With DFT-r2SCAN, we obtain for the (10-11) surface of SrIn3 (space group P63/mmc) (ending in 2 In over Sr) an average surface stress (fxx + fyy)/2 (positive in tension) of 0.1 N/m.
Calculations on Cl5 O2 U2(100) (space group Cmmm, No. 65) (outermost layer 2 Cl, subsurface U2O2Cl) with DFT-r2SCAN yield an average surface stress (fxx + fyy)/2 (positive in tension) of 0.0 N/m.